Computed values

## Zn<sub>5</sub>ScMg<sub>4</sub> (110) surface (space group P4/mmm), film 9.2 angstroms in thickness
GAM results
remark: doubtful: it includes the strain energy of another functional's geometry
specific surface energy: 1.02 J m⁻²